- MoSbTi (I4/mmm, tetragonal): r2SCAN volume of the conventional unit cell (Z = 4) 234.4 Å³
- CsS3SiTl (P-1, triclinic): r2SCAN+rVV10 volume of the unit cell 353.6 Å³, number of formula units Z 2
- ordered Ga0.8Al0.2As0.2Sb0.8 (Cm, monoclinic): PET-OMat-S+D3(BJ) (machine-learned potential) unit cell volume 553.6 Å³, number of atoms in the cell 20
- Au (R-3m): r2SCAN volume of the conventional unit cell (hexagonal axes, 9 atoms) 158.0 Å³
- chalcopyrite magnesium silicon nitride: PBEsol volume of the conventional unit cell (Z = 4) 169.8 Å³
- LaThSi3 (Cmcm): r2SCAN conventional cell volume (Z = 4) 452.8 Å³, volume per atom 22.64 Å³
- Ag3O3Tl (Pbcm, orthorhombic): r2SCAN unit cell volume (28 atoms) 447.7 Å³, volume per atom 15.99 Å³
- Ge3SiSn2 (Cm, monoclinic): PBEsol conventional cell volume (12 atoms) 311.2 Å³, volume per atom 25.94 Å³
- VMoP2 (P3m1): r2SCAN unit cell volume (Z = 4) 221.8 Å³
- Hg2Si2Sr (I4/mmm, tetragonal): PET-OMat-S (machine-learned potential) unit-cell volume 235.8 Å³, number of formula units Z 2
- GaN4Sc2Y (R3m, rhombohedral): PET-OMAD-S+D3(BJ) (machine-learned potential) cell volume (hexagonal axes, Z = 3) 268.4 Å³
- perovskite calcium metastannate: HSEsol conventional cell volume 240.8 Å³, number of atoms in the cell 20
- At6Fr2Te (Fm-3m, cubic): r2SCAN+rVV10 conventional cell volume 1729 Å³, number of formula units Z 4
- RbS2Sb (P-1, triclinic): r2SCAN unit cell volume (Z = 4) 488.5 Å³, volume per atom 30.53 Å³
- tellurium (P2_12_12_1, orthorhombic): PBEsol cell volume V 551.2 Å³, number of atoms in the cell 16
- CdGeSe2 (P-6m2, hexagonal): r2SCAN+rVV10 cell volume (8 atoms) 246.0 Å³
- YCuPbS3 (P21/m): SG4 unit cell volume 248.1 Å³, number of atoms in the cell 12
- Al9NbTaTi (Fmm2, orthorhombic): r2SCAN unit cell volume 753.2 Å³, number of formula units Z 4, volume per atom 15.69 Å³
- NaO10Te4Y (P4_2/nbc, tetragonal): B3LYP unit cell volume 1138 Å³, number of atoms in the cell 64
- CsHfLiS3 (Cmcm, orthorhombic): r2SCAN cell volume 583.0 Å³, number of formula units Z 4, volume per atom 24.29 Å³
- CoFe2 (C2/m, monoclinic): HSE06 unit cell volume (Z = 2) 71.76 Å³
- CdMgS2 (R-3m, rhombohedral): PBEsol cell volume V (hexagonal axes) 286.6 Å³, number of formula units Z 3
- orpiment (diarsenic trisulfide): r2SCAN-L unit cell volume 505.2 Å³, number of atoms in the cell 20
- Ba2KNb3O10 (Cmcm, orthorhombic): r2SCAN conventional cell volume 971.5 Å³, number of formula units Z 4